PtAuIn (Pmc21)
functional: r2SCAN meta-GGA
lightness in the CIE L*a*b* color space: 76
a* value: 4
CIELAB yellow-blue coordinate b*: 15
chroma C*: 15

Sr3Au2 (P4/mbm, No. 127)
functional: r2SCAN meta-GGA
lightness in the CIE L*a*b* color space: 84
a* value: 1
CIELAB yellow-blue coordinate b*: 9
chroma C*: 9

YCu2Se3 (C2/m)
functional: r2SCAN meta-GGA
lightness in the CIE L*a*b* color space: 54
a* value: -2
CIELAB yellow-blue coordinate b*: -9
chroma C*: 9

La3SbPO (P2_1/m, No. 11)
functional: r2SCAN+rVV10
lightness in the CIE L*a*b* color space: 61
a* value: -1
CIELAB yellow-blue coordinate b*: -1
chroma C*: 1

Nb4GaSiC2 (P-6m2, No. 187)
functional: r2SCAN meta-GGA
lightness in the CIE L*a*b* color space: 76
a* value: 3
CIELAB yellow-blue coordinate b*: 0.00
chroma C*: 3

LaPt2Zn3 (C2/m, No. 12)
functional: r2SCAN meta-GGA
lightness in the CIE L*a*b* color space: 81
a* value: 2
CIELAB yellow-blue coordinate b*: 10
chroma C*: 10

Au4Bi3Sb (Pm-3m)
functional: r2SCAN+rVV10
lightness in the CIE L*a*b* color space: 92
a* value: -2
CIELAB yellow-blue coordinate b*: -3
chroma C*: 3

In5Al (Cm, No. 8)
functional: r2SCAN meta-GGA
lightness in the CIE L*a*b* color space: 95
a* value: 0.00
CIELAB yellow-blue coordinate b*: 0.00
chroma C*: 0.00

TaFe2Zn (Fm-3m, No. 225)
functional: r2SCAN meta-GGA
lightness in the CIE L*a*b* color space: 75
a* value: 1
CIELAB yellow-blue coordinate b*: 2
chroma C*: 3

V2WMn (F-43m, No. 216)
functional: r2SCAN meta-GGA
lightness in the CIE L*a*b* color space: 84
a* value: -2
CIELAB yellow-blue coordinate b*: 5
chroma C*: 5

YIrP (P6_3/mmc, No. 194)
functional: r2SCAN meta-GGA
lightness in the CIE L*a*b* color space: 76
a* value: -1
CIELAB yellow-blue coordinate b*: 12
chroma C*: 12

La3NTeSe (P2_1/m, No. 11)
functional: r2SCAN+rVV10
lightness in the CIE L*a*b* color space: 49
a* value: -5
CIELAB yellow-blue coordinate b*: -7
chroma C*: 9

NaMo6Se8 (R-3, No. 148)
functional: r2SCAN meta-GGA
lightness in the CIE L*a*b* color space: 69
a* value: -3
CIELAB yellow-blue coordinate b*: 3
chroma C*: 4

La8MgAl7O24 (Pm-3m, No. 221)
functional: r2SCAN meta-GGA
lightness in the CIE L*a*b* color space: 41
a* value: -2
CIELAB yellow-blue coordinate b*: -2
chroma C*: 2

Zr5Zn3 (P4/mmm)
functional: r2SCAN meta-GGA
lightness in the CIE L*a*b* color space: 80
a* value: -1
CIELAB yellow-blue coordinate b*: 0.00
chroma C*: 1

ScFeC2 (P4/nmm, No. 129)
functional: r2SCAN meta-GGA
lightness in the CIE L*a*b* color space: 76
a* value: -2
CIELAB yellow-blue coordinate b*: 6
chroma C*: 6

MgNiPd2 (P4/mmm, No. 123)
functional: r2SCAN meta-GGA
lightness in the CIE L*a*b* color space: 82
a* value: 4
CIELAB yellow-blue coordinate b*: 4
chroma C*: 6

Zr2Ni3Pt3 (Pmmm, No. 47)
functional: r2SCAN meta-GGA
lightness in the CIE L*a*b* color space: 82
a* value: 0.00
CIELAB yellow-blue coordinate b*: 0.00
chroma C*: 0.00